Computed values

According to r2SCAN, YAl2Ga2N5 (#160) (constrained to the ScAl2Ga2N5 lattice) (remark: without LO-TO splitting) has a highest zone-center phonon of 845 cm-1.

According to PET-OMat-S (machine-learned potential), MgNiCuZn (#216) (remark: without LO-TO splitting) has a highest zone-center phonon of 300 cm-1.